Simulation summary

[r2SCAN with HSE06 band edges] orthorhombic copper cadmium germanium sulfide: p-type limit of E_F − E_V = 0.16 eV, n-type doping limit (E_CBM − E_F) = 0.59 eV